DFT results

1. NaTaO₃/Na₀.₅K₀.₅NbO₃ heterojunction, (001) orientation, at the in-plane lattice constant of NaTaO₃: a dielectric-dependent hybrid with spin–orbit coupling hole barrier from NaTaO3 into Na0.5K0.5NbO3 -0.361 eV, calculated band gap Eg of NaTaO₃ 4.481 eV, calculated band gap Eg of Na0.5K0.5NbO3 3.156 eV
2. BaTi0.75Sn0.25O3/SrSn0.5Zr0.5O3 heterojunction, (001) orientation, at the in-plane lattice constant of BaTi0.75Sn0.25O3: a dielectric-dependent hybrid with spin–orbit coupling hole barrier from BaTi0.75Sn0.25O3 into SrSn0.5Zr0.5O3 0.675 eV, calculated band gap Eg of BaTi0.75Sn0.25O3 3.471 eV, calculated band gap Eg of SrSn0.5Zr0.5O3 6.847 eV
3. ZnSe/Al0.6875Ga0.3125P0.625Sb0.375 on Ge(110): HSE06 with spin–orbit coupling hole barrier from ZnSe into Al₀.₆₈₇₅Ga₀.₃₁₂₅P₀.₆₂₅Sb₀.₃₇₅ -1.024 eV, calculated band gap Eg of ZnSe 2.319 eV, calculated band gap Eg of Al₀.₆₈₇₅Ga₀.₃₁₂₅P₀.₆₂₅Sb₀.₃₇₅ 1.331 eV
4. AlN/In0.0625Al0.8125Ga0.125N on AlN(0001): HSE06 with spin–orbit coupling (remark: this method failed a lab check: barrier for holes) hole barrier from AlN into In₀.₀₆₂₅Al₀.₈₁₂₅Ga₀.₁₂₅N -0.238 eV
5. KTaO3/Sr0.5Pb0.5SnO3 on SrSnO3(001): a dielectric-dependent hybrid with spin–orbit coupling hole barrier from KTaO₃ into Sr₀.₅Pb₀.₅SnO₃ -0.542 eV, calculated band gap Eg of KTaO₃ 3.658 eV, calculated band gap Eg of Sr₀.₅Pb₀.₅SnO₃ 3.318 eV
6. Sr₀.₅Ba₀.₅HfO₃/SrHfO₃ heterojunction, (001) orientation, at the in-plane lattice constant of SrHfO₃: a dielectric-dependent hybrid with spin–orbit coupling hole barrier from Sr0.5Ba0.5HfO3 into SrHfO3 0.052 eV, calculated band gap Eg of Sr0.5Ba0.5HfO3 6.010 eV, calculated band gap Eg of SrHfO₃ 6.437 eV
7. KSb₀.₅Nb₀.₅O₃/PbTi₀.₂₅Hf₀.₇₅O₃ heterojunction, (001) orientation, at the in-plane lattice constant of KNbO₃: a dielectric-dependent hybrid with spin–orbit coupling hole barrier from KSb0.5Nb0.5O3 into PbTi0.25Hf0.75O3 -1.24 eV, calculated band gap Eg of KSb0.5Nb0.5O3 4.42 eV, calculated band gap Eg of PbTi0.25Hf0.75O3 3.01 eV
8. K0.5Na0.5TaO3/BiGa0.5Sc0.5O3 on SrTiO3(001): a dielectric-dependent hybrid with spin–orbit coupling hole barrier from K₀.₅Na₀.₅TaO₃ into BiGa₀.₅Sc₀.₅O₃ -0.942 eV, calculated band gap Eg of K₀.₅Na₀.₅TaO₃ 4.009 eV, calculated band gap Eg of BiGa₀.₅Sc₀.₅O₃ 3.363 eV
9. YScO₃/KTaO₃ heterojunction, (001) orientation, at the in-plane lattice constant of KNbO₃: a dielectric-dependent hybrid with spin–orbit coupling hole barrier from YScO₃ into KTaO₃ 0.0258 eV, calculated band gap Eg of YScO₃ 6.51 eV, calculated band gap Eg of KTaO₃ 3.76 eV